When unstrained CdTe (F-43m) is measured, the thermal conductivity is 0.06 W/(cm K) (298 K, approximate value). When unstrained CdTe (zincblende, F-43m) is measured, the thermal conductivity is 0.06 W/(cm K). DFT-PBEsol predicts that zinc blende CdTe (space group F4̄3m) (-1% uniaxial strain along [111]) has a lattice thermal conductivity across the c axis at 300 K of 6.109 W/(m K) and a lattice thermal conductivity along the c axis at 300 K of 6.409 W/(m K).